DFT results

Calculations on YBiCu2O2S2 [P4mm, tetragonal] with r²SCAN (remark: signs depend on the cell's orientation) yield a d31 (SHG) of 45.4 pm/V and a d33 (SHG) of -41.6 pm/V.